First-principles data

Stillinger-Weber (force field) gives Zn3HgTe4 in P-43m a conventional cell volume (8 atoms) of 236.9 Å³.

DFT-r2SCAN gives Pt3Ni13 in Amm2 a conventional cell volume (32 atoms) of 370.6 Å³ and a volume per atom of 11.58 Å³.

EAM (force field) predicts that NiCo4PdCu2 in P4/mmm (remark: doubtful: it relaxed to a cell whose proportions differ from the given one's by over 8%) has a conventional cell volume of 94.20 Å³ and a number of formula units Z of 1.

DFT-PBE predicts that PdWSi in Fmm2 has a conventional cell volume (12 atoms) of 174.0 Å³ and a volume per atom of 14.50 Å³.